Within r²SCAN+D4, LuCuSe2 (P21/c) is found to have a calculated density of 8.19 g/cm3. In the lab, LuCuSe2 (trigonal, P-3) shows a density of 7.35 g/cm³ (X-ray).
Within GGA-PBE, SrCaCu (Pnma, orthorhombic) is found to have a calculated density of 3.18 g/cm3, a ΔE vs. competing phases of 65 meV per atom, a cohesive energy (E_coh) of 2.39 eV/atom and a density of states at the Fermi level of 0.68 per eV per atom.
Within GGA-PBEsol, Ti3AlGe (Pm-3m, cubic) is found to have a calculated density of 4.084 g/cm3, a mean nearest-neighbour (NN) spacing of 2.504 Å, a cell length a of 4.624 Å and a ⟨d⟩ from the Ge site to its 6 NNs of 2.312 Å.
Rh2PbP2 (I4/mmm, tetragonal) was studied in r2SCAN meta-GGA, where its calculated density equals 8.51 g/cm3, its cohesive energy (E_coh) equals 4.55 eV/atom and its density of states at the Fermi level equals 0.45 per eV per atom.
ScZr2Se3 (P-3m1, trigonal) was studied in r2SCAN meta-GGA, where its calculated density equals 6.28 g/cm3, its ΔE vs. competing phases equals 270 meV per atom, its cohesive energy (E_coh) equals 5.21 eV/atom and its density of states at the Fermi level equals 0.74 per eV per atom.
Ir2Be3 (P-3m1) was studied in r2SCAN meta-GGA, where its calculated density equals 11.47 g/cm3, its cohesive energy (E_coh) equals 5.28 eV/atom and its density of states at the Fermi level equals 0.58 per eV per atom.
Within r2SCAN meta-GGA, CaCO3 (calcium carbonate) (P212121, orthorhombic) is found to have a calculated density of 2.73 g/cm3, a ΔE vs. competing phases of 9 meV per atom and a cohesive energy (E_coh) of 6.07 eV/atom. In experiments on CaCO3 (R-3c), the density is 2.7 g/cm³ (298 K) and the cohesive energy is 2849.3 kJ/mol (298 K, standard enthalpy of atomisation).
Ca3Cu2O4Br2 (I4/mmm, tetragonal) was studied in rev-vdW-DF2, where its calculated density equals 4.47 g/cm3, its ΔE vs. competing phases equals -1 meV per atom and its density of states at the Fermi level equals 0.14 per eV per atom.
BiBr3 (bismuth tribromide) (C2/m, monoclinic) was studied in r²SCAN+rVV10, where its calculated density equals 5.28 g/cm3, its ΔE vs. competing phases equals -320 meV per atom and its cohesive energy (E_coh) equals 2.56 eV/atom. Experimentally, BiBr3 (P21/c) has a density of 5720 kg/m³, or 5.72 g/cm³ (298 K) and a cohesive energy of 1.96 eV per atom (heats of formation).
Within r²SCAN+rVV10, KInP (C2/m, monoclinic) is found to have a calculated density of 3.85 g/cm3 and a cohesive energy (E_coh) of 2.91 eV/atom.
Within r²SCANh, La3Zn (Pm-3m) is found to have a calculated density of 6.51 g/cm3.
LiTlTeCl6 (P312, trigonal) was studied in r²SCAN+rVV10, where its calculated density equals 3.53 g/cm3, its ΔE vs. competing phases equals 39 meV per atom and its cohesive energy (E_coh) equals 2.77 eV/atom.
Within GGA-PBE, chalcopyrite CuGaTe2 (I-42d) is found to have a calculated density of 5.71 g/cm3, a ΔE vs. competing phases of -47 meV per atom and a cohesive energy (E_coh) of 3.03 eV/atom. In experiments on it, the density is 5.99 g/cm³ (chalcopyrite) and the cohesive energy is 3.239 eV per atom (heat of atomization).
Within r2SCAN meta-GGA, UMn2Ge2 (I4/mmm, tetragonal) is found to have a calculated density of 8.97 g/cm3, a ΔE vs. competing phases of -84 meV per atom, a cohesive energy (E_coh) of 4.34 eV/atom and a density of states at the Fermi level of 0.67 per eV per atom.
Within r²SCAN+rVV10, K2ReBr2Cl4 (I4/m, tetragonal) is found to have a calculated density of 3.84 g/cm3, a ΔE vs. competing phases of 0 meV per atom and a cohesive energy (E_coh) of 3.49 eV/atom.
Within r2SCAN meta-GGA, Fe3ZrN4 (Pm-3m) is found to have a calculated density of 6.35 g/cm3, a ΔE vs. competing phases of 158 meV per atom, a cohesive energy (E_coh) of 5.32 eV/atom and a density of states at the Fermi level of 0.52 per eV per atom.